Simulation summary

| Formula | Symmetry | System | Theory | Remark | net magnetic moment μ [μB/atom] |
|---|---|---|---|---|---|
| BiCrI6 | C2 | - | LAK | - | 0.4 |
| Cr3Pt13 | Amm2, No. 38 | keeping the Cr3Ir13 lattice | HISS | - | 0.6 |
| MnTaO4 | P2/c, No. 13 | - | DFT (PBEsol) | - | 0.7 |
| Mn2VF6 | P42/mnm, No. 136 | - | r2SCAN+U | - | 0.0 |
| Sr2FeTaO6 | Fm-3m | - | r2SCAN+SOC | - | 0.5 |
| CeIr3Si2 | P6/mmm, No. 191 | - | r2SCAN meta-GGA | - | 0.0 |
| CoNi4Al5 | P3m1 | -3.6% biaxial strain in the (0001) plane | DFT (PBEsol) | - | 0.1 |
| TiMnRhSn | F-43m, No. 216 | keeping the TiMnCoSn lattice | mBEEF | - | 0.0 |
| ScZrCoZn | P4mm | +4.5% shear strain between [001] and [100] | DFT (PBEsol) | doubtful: two programs disagree under PBEsol | 0.1 |
| FeGa3 | P42/mnm | - | r2SCAN meta-GGA | - | 0.0 |
| NaGeSi2As3 | Pnma, No. 62 | - | r2SCAN+rVV10 | - | 0.0 |
| CsCoF3 | C2/m, No. 12 | - | r2SCAN+U | - | 0.0 |
| Ni5In | P-62m, No. 189 | - | HSE06 hybrid DFT | - | 0.6 |
| Cs2CuMnCl6 (100) | I4/mmm, No. 139 | 14.4 Å thick film | HSE06 hybrid DFT | - | 0.4 |
| cubic zirconia | Fm-3m, No. 225 | - | r2SCAN meta-GGA | - | 0.0 |
| MgMnSe2 | P4/nmm, No. 129 | periodic 2/2 multilayer | DFT (PBEsol) | not the ground state | 1.2 |
| ordered CeSe0.5S0.5 | P4/mmm, No. 123 | - | r2SCAN meta-GGA | the magnetic order is undecided | 0.0 |
| Fe5Al4Ge | P4/mmm, No. 123 | - | HSE06 hybrid DFT | doubtful: the cell isn't fully relaxed | 0.7 |
| C4H8CoO7 | P-1, No. 2 | - | r2SCAN+U+rVV10 | - | 0.1 |
| Sc6ON2 | C2/m, No. 12 | - | r2SCAN meta-GGA | - | 0.0 |
| CaCuMg6O8 | P4/mmm, No. 123 | - | r2SCAN+U | - | 0.1 |
| Th3As5S | Pmmn, No. 59 | - | r2SCAN meta-GGA | - | 0.0 |
| AsS2 | C2/m | - | r2SCAN+rVV10 | - | 0.0 |
| LiPuClF4 | C2/m, No. 12 | - | r2SCAN meta-GGA | - | 0.0 |
| cubic europium(II) fluoride | - | - | vdW-DF3-opt2 | - | 2.3 |
| Nb3VMn2 | P4/mmm, No. 123 | - | r2SCAN meta-GGA | - | 0.0 |
| iron(III) bromide (FeBr3) | R-3, No. 148 | - | r2SCAN meta-GGA | not the ground state | 1.2 |
| MgPuBr4 | P2/m | - | r2SCAN+rVV10 | - | 1.0 |
| Mn21Si2C6 | R3, No. 146 | - | r2SCAN meta-GGA | - | 0.2 |
| Ti3O4(SO4)2 | Cccm | - | r2SCAN+U+rVV10 | - | 0.0 |
| MnRhPd2 | P4/mmm | - | r2SCAN meta-GGA | - | 0.0 |
| MnCo3Al4 (110) | P4/mmm, No. 123 | 4.0 Å thick film | PBEsol+SOC | - | 0.5 |